Computed values

formula; symmetry; case; method; average Sn 3d5/2 binding energy (core-hole method) [eV]; range of Sn 3d5/2 core-level binding energies across sites [eV]
Sn5P3F2; R-3m, No. 166; element: Sn; r²SCAN, with a core hole; 485.34; 1.34